First-principles data

ordered In0.5GaAl0.5O3 [P2_1/m] / r2SCAN / cell volume V (20 atoms) 222.2 Å³
Rb2AgCl7 [C2/m] / HSE06 / volume of the conventional unit cell 651.6 Å³ / number of atoms in the cell 20 / volume per atom 32.58 Å³
GeSi7 [Cmm2] / LDA / cell volume 342.3 Å³ / number of formula units Z 2 / volume per atom 21.39 Å³
Hf2ReZn [Fm-3m] / PBEsol / unit cell volume 276.2 Å³ / number of formula units Z 4
ordered SbInSe1.5Te1.5 [R3m] / rev-vdW-DF2 / volume of the unit cell (hexagonal axes) 871.1 Å³ / number of atoms in the cell 30
YAuIn [F-43m] / r2SCAN / volume of the conventional unit cell (Z = 4) 306.5 Å³
Y3Ag3Si2Ge [P-62m] / r2SCAN / conventional cell volume (Z = 1) 182.3 Å³ / volume per atom 20.25 Å³
Hg2AsI [R3m] / PET-OMat-S (machine-learned potential) / unit-cell volume (hexagonal axes, 12 atoms) 435.0 Å³ / volume per atom 36.25 Å³
In2Al5P5As2 [R3m] / r2SCAN / cell volume (hexagonal axes, Z = 3) 948.8 Å³
MnFeRh2 [Fm-3m] / r2SCAN / cell volume V (Z = 4) 220.2 Å³
Hf3TaRu4 [P4/mmm] / r2SCAN / volume of the conventional unit cell (8 atoms) 132.2 Å³
Cs2ZrTe3 [Cmcm] / r2SCAN / cell volume V (Z = 4) 1103 Å³